Formula	Symmetry	Functional	Sizes of the largest moments within atomic spheres (V) [μB]
CsRbV2Cl8	#148	HSE06	1.66